LiLa4CoO8 (Cmmm) by r²SCAN+U => vibrational entropy (50 K) 27 J/(mol K), vibrational entropy (100 K) 94 J/(mol K), vibrational entropy (200 K) 228 J/(mol K), vibrational entropy (298 K) 333 J/(mol K), vibrational entropy (600 K) 553 J/(mol K), vibrational entropy (1000 K) 725 J/(mol K)
MgWRu<sub>2</sub> (P4/mmm, no. 123) by r2SCAN meta-GGA => energy above hull 45 meV/atom, cohesive energy 5.70 eV/atom, states at Fermi level 0.32 per eV per atom, unenhanced Sommerfeld coefficient 3.00 mJ/(mol K²), density 11.44 g/cm³, formation energy with spin-orbit coupling -0.126 eV/atom
Ti3SbO2 (P-3m1), at 6 GPa by PBEsol+DMFT => electronic heat capacity coefficient γ 17.664 mJ/(mol K²)
V<sub>6</sub>ZnGa<sub>2</sub> (P-1, no. 2) by r2SCAN meta-GGA => energy above hull 118 meV/atom, cohesive energy 4.04 eV/atom, states at Fermi level 0.53 per eV per atom, unenhanced Sommerfeld coefficient 11.34 mJ/(mol K²), density 6.77 g/cm³
Ba5O4 (I4/m) by r²SCAN+rVV10 => energy above hull 62 meV/atom, cohesive energy 4.96 eV/atom, states at Fermi level 0.31 per eV per atom, unenhanced Sommerfeld coefficient 6.66 mJ/(mol K²), density 5.80 g/cm³
CuAu-type In<sub>0.5</sub>Ga<sub>0.5</sub>As by r²SCAN+rVV10, harmonic => highest phonon by r2SCAN with dispersion forces 265 cm⁻¹, vibrational entropy at 298 K by r2SCAN with dispersion forces 70.8 J/(mol K), frequency of the most imaginary phonon by r2SCAN with dispersion forces (negative, or 0 if there is none) 0 cm⁻¹, root-mean-square displacement of In along one axis at 0 K by r2SCAN 0.0407 Å, mean force constant of In by r2SCAN 144 N/m, root-mean-square displacement of In along one axis at 298 K by r2SCAN with dispersion forces 0.1044 Å
Y<sub>5</sub>Rh<sub>4</sub>Zn (P4/mmm, no. 123) by r2SCAN meta-GGA => energy above hull 10 meV/atom, cohesive energy 5.16 eV/atom, states at Fermi level 0.46 per eV per atom, unenhanced Sommerfeld coefficient 10.9 mJ/(mol K²), density 7.48 g/cm³
YF3 (Cmcm) by r2SCAN meta-GGA => isochoric heat capacity (50 K) 10.0 J/(mol K), isochoric heat capacity (100 K) 36.4 J/(mol K), isochoric heat capacity (200 K) 71.2 J/(mol K), isochoric heat capacity (298 K) 84.8 J/(mol K), isochoric heat capacity (600 K) 95.6 J/(mol K), isochoric heat capacity (1000 K) 98.4 J/(mol K) [experiment: YF3 (Pnma): heat capacity 95.2 J/(mol K)]
BaCu2 (P6/mmm) by r2SCAN meta-GGA => energy above hull 42 meV/atom, cohesive energy 3.26 eV/atom, states at Fermi level 0.44 per eV per atom, unenhanced Sommerfeld coefficient 3.09 mJ/(mol K²), density 5.96 g/cm³
a-Hf<sub>18.6</sub>Lu<sub>14.5</sub>Si<sub>4.1</sub>O<sub>54.7</sub>N<sub>8.2</sub> by r²SCAN+rVV10 (remark: a learned potential made the glass) => vibrational entropy at 300 K 2.54 k_B per atom, zero-point energy 68.0 meV/atom
IrCo<sub>4</sub> (I4/mmm, no. 139), (101)-oriented surface, d<sub>slab</sub> = 7.6 Å by PBEsol+DMFT => electronic heat capacity coefficient γ 90.00 mJ/(mol K²)
Zr4Pt (I4/mmm) by r2SCAN meta-GGA => energy above hull 71 meV/atom, cohesive energy 6.12 eV/atom, states at Fermi level 0.96 per eV per atom, unenhanced Sommerfeld coefficient 11.30 mJ/(mol K²), density 8.75 g/cm³, formation energy with spin-orbit coupling -0.427 eV/atom
ordered In<sub>0.5</sub>Al<sub>0.5</sub>S (C2/m, no. 12) by r²SCAN+rVV10 => energy above hull 61 meV/atom, cohesive energy 4.08 eV/atom, states at Fermi level 0.02 per eV per atom, unenhanced Sommerfeld coefficient 0.10 mJ/(mol K²), density 3.44 g/cm³
MgGaAlGe (R3m, no. 160) by r2SCAN meta-GGA => energy above hull 113 meV/atom, cohesive energy 3.03 eV/atom, states at Fermi level 0.19 per eV per atom, unenhanced Sommerfeld coefficient 1.76 mJ/(mol K²), density 3.92 g/cm³
CaAg<sub>2</sub>IrF<sub>8</sub> (P2/m, no. 10) by r2SCAN meta-GGA => energy above hull 54 meV/atom, cohesive energy 3.95 eV/atom, states at Fermi level 0.31 per eV per atom, unenhanced Sommerfeld coefficient 8.9 mJ/(mol K²), density 5.96 g/cm³, formation energy with spin-orbit coupling -2.139 eV/atom
NiIn<sub>2</sub> (Fm-3m, no. 225) by PBEsol+DMFT => electronic heat capacity coefficient γ 3.489 mJ/(mol K²)
IrB, (100) film, about 8 Å thick, with Co for the outermost Ir by PBEsol+DMFT => electronic heat capacity coefficient γ 4.746 mJ/(mol K²)
VRuIrGa (F-43m, no. 216), (110)-oriented surface, d<sub>slab</sub> = 8.5 Å by PBEsol+DMFT => electronic heat capacity coefficient γ 10.640 mJ/(mol K²)
CaCu<sub>3</sub>MnRu<sub>3</sub>O<sub>12</sub> (R-3, no. 148) by r²SCAN+U => energy above hull 11 meV/atom, states at Fermi level 0.28 per eV per atom, unenhanced Sommerfeld coefficient 13.2 mJ/(mol K²), density 6.36 g/cm³
V4Ni5 (I4/mmm) by r2SCAN meta-GGA => energy above hull 85 meV/atom, cohesive energy 4.79 eV/atom, states at Fermi level 0.98 per eV per atom, unenhanced Sommerfeld coefficient 20.79 mJ/(mol K²), density 7.91 g/cm³
BaPdPtGe2 (I-4m2) by r2SCAN meta-GGA => energy above hull 42 meV/atom, cohesive energy 4.66 eV/atom, states at Fermi level 0.53 per eV per atom, unenhanced Sommerfeld coefficient 6.20 mJ/(mol K²), density 8.67 g/cm³, formation energy with spin-orbit coupling -0.730 eV/atom
AgNiS<sub>2</sub> (P6<sub>3</sub>/mmc, no. 194) by PBEsol+DMFT => electronic heat capacity coefficient γ 7.256 mJ/(mol K²)
Cu<sub>2</sub>HgSiSe<sub>4</sub> (I-42m, no. 121) by r2SCAN meta-GGA => lowest optical phonon at the zone centre (negative if imaginary) 35.16 cm⁻¹, mean linear thermal expansion coefficient at 300 K 9.207 10⁻⁶/K, mean Grüneisen parameter at 300 K 1.079, heat capacity at constant pressure at 300 K 188.88 J/(mol K), entropy at 298.15 K 307.84 J/(mol K)
Ti<sub>4</sub>AlPN<sub>2</sub> (P-6m2, no. 187) by r2SCAN meta-GGA => energy above hull 82 meV/atom, cohesive energy 5.83 eV/atom, states at Fermi level 0.32 per eV per atom, unenhanced Sommerfeld coefficient 6.00 mJ/(mol K²), density 4.55 g/cm³